Computed values

Formula  Symmetry  Case  Method  out-of-plane strain ε$_⊥$ for the (0001) orientation [%]
trigonal Hg$_5$Se$_5$TeZn  P3  (0001) plane strained biaxially by +1%  DFT-r2SCAN  -0.800